When rhombohedral MgPdF<sub>6</sub> (space group R-3) (temp. 300 K) is calculated with r2SCAN, the κ<sub>L</sub> along a is 9.0 W/m-K, the κ<sub>lat</sub> (b axis) is 9.0 W/m-K and the κ<sub>lat</sub> (c axis) is 13 W/m-K.
When cubic Fr<sub>2</sub>KCrF<sub>6</sub> (space group Fm-3m) is calculated with r2SCAN+U shifted to the HSE06 gap, the optical absorption edge at 10 μm⁻¹ (direct transitions only) is 8.46 eV, the direct optical absorption coefficient α at λ = 589 nm is 0.00 per μm and the limiting efficiency of a 0.5-micrometre-thick solar cell based on the direct absorption spectrum is 0.0 %.
When triclinic C<sub>16</sub>H<sub>13</sub>N<sub>3</sub> (space group P-1) is calculated with r2SCAN+rVV10, the elastic shear modulus is 5.9 GPa, the tensile modulus is 15.4 GPa, the Poisson's ratio ν is 0.30, the density is 1.42 g/cm^3, the bulk modulus is 12.0 GPa and the universal anisotropic index is 3.8.
When tetragonal TaZn<sub>2</sub>Al (space group P4/mmm) is calculated with r2SCAN, the computed E<sub>g</sub> (with SOC) is 0.00 eV.
When a N<sub>i</sub> center in glassy strontium-titanium-oxygen (20 at.% Sr, 20 at.% Ti and 60 at.% O) (site-to-site average) is calculated with HSE06 (remark: this method missed its lab check; a learned potential made the glass), the vertical CTL (-3 → -2) vs. VBM is 1.28 eV and the vertical defect level below E<sub>c</sub>, charge state -3 to -2 is 3.56 eV.
When Pm-3m SrTiO<sub>3</sub>(100) with a Fm-3m CaO(100) overlayer is calculated with r2SCAN+rVV10, the ideal work of separation is 1.27 J/m², the shortest film–substrate distance is 2.14 Å and the interface dipole potential is -2.45 eV.
We ran r2SCAN on tetragonal Pt<sub>2</sub>RhIn (space group I4/mmm) and found that its EFG asymmetry parameter η at the Rh site is 0.00.
When the hexagonal CaIn<sub>2</sub>P<sub>2</sub> (10-11) surface (space group P6<sub>3</sub>/mmc) (top layer a half-occupied layer of CaIn<sub>2</sub>, then In) is calculated with r2SCAN, the mean of the two principal surface stresses (tension positive) is -0.1 N/m.
When tetragonal BiAsO<sub>4</sub> (space group I4<sub>1</sub>/amd) is calculated with r2SCAN with spin–orbit coupling, the spin splitting ΔE<sub>VB</sub> is 0.00 meV, the VB spin-splitting coefficient α is 0.00 eV Å, the SOC-induced conduction-band spin splitting is 0.00 meV and the SOC-induced spin-splitting parameter α (conduction band) is 0.00 eV Å.
We ran r2SCAN+rVV10 on P6<sub>3</sub>/mmc WS<sub>2</sub>(0001) with a P6<sub>3</sub>/mmc Cr<sub>2</sub>AlC(0001) overlayer and found that its shortest film–substrate distance is 2.26 Å and its interface dipole potential is 0.209 eV.
We ran r2SCAN on Nb2Cr4Si3C3 (space group C2/c) and found that its N(E<sub>F</sub>) is 0.54 per eV per atom.
We ran r2SCAN with spin–orbit coupling on CaYCuSeS2 (space group Cmcm) and found that its intrinsic electrical conductivity divided by the relaxation time at 900 K is 0.0013 ×10¹⁸ per Ω m s.
We ran PET-OMat-S (machine-learned potential) on GeSi3 (space group C2/m) and found that its frequency of the lowest Γ-point optical mode (negative values denote imaginary frequencies) is 92.66 1/cm.
We ran r2SCAN on monoclinic Na<sub>2</sub>Mg<sub>2</sub>WO<sub>6</sub> (space group C2/m) and found that its heat of formation is -2.5 eV/atom.
We ran r2SCAN on cubic MoCr<sub>4</sub>Ga (space group F-43m) and found that its mean atoms-in-molecules (AIM) charge on Mo is 0.00 e, its mean atoms-in-molecules (AIM) charge on Cr is 0.02 e and its mean atoms-in-molecules (AIM) charge on Ga is -0.07 e.
We ran r2SCAN on SnP2O7 (space group P21/c) and found that its number of 5s electrons per tin atom in filled states is 0.6, its VBM-referenced center of mass of the occupied Sn 5s partial DOS is -8.07 eV, its number of 5p electrons per tin atom in filled states is 0.9, its VBM-referenced center of mass of the occupied Sn 5p partial DOS is -5.47 eV, its number of 3p electrons per phosphorus atom in filled states is 1.1 and its VBM-referenced center of mass of the occupied P 3p partial DOS is -5.19 eV.
We ran r2SCAN+rVV10 on P6<sub>3</sub>/mmc V<sub>2</sub>AlC(0001) with a Fd-3m HfW<sub>2</sub>(110) overlayer and found that its ideal work of separation is 4.85 J/m², its shortest film–substrate distance is 2.58 Å and its contact potential across the interface is -0.636 eV.
When a V<sub>Ba</sub><sup>×</sup> center in NiAs-type BaO (under barium-rich conditions) is calculated with r2SCAN, the energy of formation with atoms fixed at their unrelaxed positions is 8.58 eV and the total magnetic moment change ΔM is 0.0 Bohr magnetons.
We ran r2SCAN on rhombohedral Au<sub>2</sub>Ag<sub>2</sub>SnSb (space group R3m) and found that its density is 10.35 g/cm^3, its average nearest-neighbor distance is 2.762 Å, its cell length a is 4.468 Å, its c-axis lattice parameter is 23.66 Å and its average distance from the Ag site to its 10 nearest neighbors is 3.034 Å.
When tetragonal BeGa<sub>2</sub>Te<sub>4</sub> (space group I-4) is calculated with HSE06, the density is 5.451 g/cm^3, the average nearest-neighbor distance is 2.515 Å, the cell length a is 5.839 Å, the c-axis lattice parameter is 11.77 Å and the Ga–neighbour distance averaged over the 4 closest atoms is 2.639 Å.
When orthorhombic ScNi<sub>4</sub>Si (space group Cmmm) is calculated with r2SCAN, the dimensionless electron–phonon coupling (EPC) strength λ is 0.30, the relative contribution of the three lowest phonon branches to λ is 24 %, the critical temperature for superconductivity is 0.00 K, the anisotropic T<sub>c</sub> is 0.00 K, the renormalized Sommerfeld coefficient γ<sub>0</sub>(1 + λ<sub>ep</sub>) is 11 mJ/(K² mol of formula units) and the D(E<sub>F</sub>) including both spins is 0.60 per eV per atom.
When the tetragonal Ta<sub>3</sub>Pd<sub>2</sub> (1 0 3) surface (space group I4/mmm) (top layer a half-occupied layer of Ta, then Ta and Pd) is calculated with r2SCAN, the displacement of surface tantalum atoms away from the middle of the slab is -0.25 Å.
We ran r2SCAN+rVV10 on Fm-3m Al(110) on Pnma SrTa2O6(100) (remark: this method failed a lab check: work of separation) and found that its ideal work of separation is 1.34 J/m².
When SrPtCuAl5 (space group Imm2) is calculated with r2SCAN, the heat of formation is -0.6 eV/atom.